Calculated properties

According to optB86b-vdW, V4TiNbGa4 (space group No. 83) has a N(E) within ~0.4 eV of E_F of 0.746 states/eV per atom.
According to r2SCAN+rVV10 shifted to the HSE06 gap, K3Sc2CrSe6 (space group No. 12) has a computed absorption onset energy minus bandgap of 0.17 eV, a linear absorption coefficient (direct transitions, 589 nm) of 0.00 per μm and an ideal solar cell efficiency η (thickness L = 0.5 μm, direct absorption) of 17.5 %.
At the HSE06 level, a substitutional S dopant paired with a substitutional Si dopant in diamond (C) shows a total magnetic moment in charge state +2 of 0 μB, a total magnetic moment in charge state +1 of 1 μB, a total magnetic moment in charge state 0 of 0 μB and a total magnetic moment in charge state -1 of 1 μB.
At the HSE06+D3(BJ) level, C4F4S3 (space group No. 2) (remark: without LO-TO splitting) shows a maximum zone-center phonon frequency (no LO-TO splitting) of 1581 cm-1.
According to r2SCAN+rVV10, K4SbBr (space group No. 15) has a formation enthalpy of -0.96 eV per atom.
At the r2SCAN level, Ni8GaGe2 (space group Immm) shows a V/N of 11.6 Å³ per atom.
According to r2SCAN, ScZr3N (space group P21/c) has an on-site magnetic moment m_Sc of 0.18 μB.
At the optB88-vdW level, CuCoSe2 (space group No. 115) (remark: not the ground state) shows a magnetic moment of 0.55 μB per atom.
According to r2SCAN+rVV10, C8H18N10S2 (space group P-1) has a mean Bader charge on carbon atoms of 0.21 e, a mean Bader charge on hydrogen atoms of 0.11 e, a mean Bader charge on nitrogen atoms of -0.46 e and a mean Bader charge on sulfur atoms of 0.41 e.
According to r2SCAN, Remeika phase La3Rh4Sn13(1 1 0) (a half layer of Rh2Sn termination above 3 Sn) has a displacement of surface rhodium atoms away from the middle of the slab of -0.55 Å and a displacement of surface tin atoms away from the middle of the slab of -0.61 Å.
At the r2SCAN+SOC level, B6C (space group R-3m) (remark: The undoped crystal's own electrons and holes change the coefficient by 10 μV/K or more up to 10²¹ per cm³ at 300 K, up to 10²¹ at 600 K and up to 10²¹ at 900 K, and the second set's often at heavier doping and lower temperature too. Those values hang on the overlap, and on giving electrons and holes the same relaxation time. r2SCAN can close a real gap) shows an intrinsic Seebeck coefficient at room temperature with DOS scattering of -101 uV/K, an intrinsic Seebeck coefficient at 600 K with DOS scattering of -95 uV/K and an intrinsic Seebeck coefficient at 900 K with DOS scattering of -81 uV/K.
According to r2SCAN, Y2MoO6(1 1 0) (space group No. 136) (O termination above 2 O) has an energy of occupied surface states above the valence band maximum of 0.15 eV and a direction-averaged surface stress (tensile positive) of 0.7 N/m.
At the r2SCAN level, BaLaAlO4 (space group No. 19) shows a max. longitudinal piezo coefficient e of 0.08 C m⁻², a maximum longitudinal piezoelectric strain constant of 0.7 pC/N, a largest shear piezoelectric modulus d of 2.0 pC/N, an unsigned hydrostatic piezo coefficient d_h of 0.0 pC/N, an effective g_33 along the optimum direction of 3.9 mV m/N and a (k_t²)_max of 0.0 %.
According to HSE06, ordered NaSr0.5Ca0.5Cl3 (space group No. 146) has a computed band gap E_g of 6.88 eV.
According to r2SCAN+U, Rb3Ag2NpBr9 (space group P-3m1) has a mean Bader charge on rubidium atoms of 0.89 e, a mean Bader charge on silver atoms of 0.54 e, a mean Bader charge on neptunium atoms of 2.13 e and a mean Bader charge on bromine atoms of -0.65 e.
According to PBEsol, SiSn (space group P-6m2) (-1% biaxial strain in the (0001) plane) has an elastic strain energy of 2.538 meV per atom and a mean biaxial stress (tension positive) of -1.538 GPa.
According to PBEsol, YAg5Sb (space group No. 123) has a ρ of 8.466 g/cm^3, a mean nearest-neighbour (NN) spacing of 2.879 Å, a unit cell dimension a of 4.364 Å, a c of 7.724 Å and an average Ag-site bond length (first coordination sphere) of 3.050 Å.
According to r2SCAN, AgCu3O4 (space group No. 84) has a 1D u_rms(Ag) at 298 K of 0.115 Å, a 1D u_rms(Cu) at 298 K of 0.096 Å and a 1D u_rms(O) at 298 K of 0.109 Å.
At the r2SCAN+rVV10 level, La5AlSe4 (space group No. 87) shows a shear modulus of elasticity of 35.4 GPa, a Young's modulus E of 90.2 GPa, a Poisson's ratio ν of 0.27, a ρ of 5.91 g/cm^3, a bulk modulus of elasticity of 66.1 GPa and an elastic anisotropy index Aᵁ of 2.1.
According to HSE06+BSE, SrCaZr2O6 (space group Imm2) has a ground-state direct-exciton binding energy of 0.528 eV and a refractive index at 589 nm including excitonic effects of 2.095.
At the r2SCAN level, Ta8Nb3W2 (space group P-1) shows a 5d orbital population per Ta atom (occupied states) of 4.0, a normalized first moment of the occupied Ta 5d projected density of states about E_F of -1.87 eV, a 4d orbital population per Nb atom (occupied states) of 4.4, a normalized first moment of the occupied Nb 4d projected density of states about E_F of -1.65 eV, a 5d orbital population per W atom (occupied states) of 5.0 and a normalized first moment of the occupied W 5d projected density of states about E_F of -2.09 eV.
According to PBEsol, Ru2O3 (space group No. 71) has a V/N of 10.9 Å³ per atom.
According to r2SCAN, Ti5MnAl2 (space group No. 139) has an on-site magnetic moment m_Mn of -1.95 μB.
At the r2SCAN with HSE06 band edges level, antisite Ca on the Cs sublattice in perovskite CsCaF3 shows a 0–0 transition energy for hole capture starting from charge state 0 of 8.04 eV, a structural relaxation energy after a defect of charge 0 captures a hole of 1.89 eV, a mean phonon energy E_ph for capture of a hole by the 0 charge state of 30 meV, a lower-bound estimate of the Huang–Rhys parameter S for hole trapping in charge state 0 of 63.5 and a vertical emission energy for radiative hole capture by the 0 state of 6.15 eV.